{"compound": "CdTiSi2O7", "space_group": "C2", "method": "MACE-MPA-0 (machine-learned potential)", "unit cell volume [Å³]": 260.0, "number of formula units Z": 2}
{"compound": "AgH5Rb4", "space_group": "R-3m", "method": "BLYP", "unit cell volume (hexagonal axes) [Å³]": 721.4, "number of atoms in the cell": 30, "volume per atom [Å³]": 24.05}
{"compound": "Ag2CaGa", "space_group": "R-3m", "method": "vdW-DF-cx", "remark": "doubtful: it relaxed to a cell whose proportions differ from the given one's by over 8%", "unit cell volume (hexagonal axes) [Å³]": 246.1, "number of formula units Z": 3}
{"compound": "Co", "space_group": "Fm-3m", "method": "SCAN", "unit cell volume (4 atoms) [Å³]": 42.68, "volume per atom [Å³]": 10.67}
{"compound": "Mn3Co4As", "space_group": "I4/mmm", "method": "DFT (r2SCAN)", "unit cell volume (16 atoms) [Å³]": 185.9}
{"compound": "cubic InN", "method": "GFN1-xTB (tight binding)", "unit cell volume [Å³]": 139.3, "number of atoms in the cell": 8}
{"compound": "diamond cubic Si", "space_group": "Fd-3m", "method": "PW91", "unit cell volume [Å³]": 163.8, "number of atoms in the cell": 8, "volume per atom [Å³]": 20.47}
{"compound": "Sc2RhPd", "space_group": "Fm-3m", "method": "DFT-PBEsol", "unit cell volume [Å³]": 268.7, "number of atoms in the cell": 16}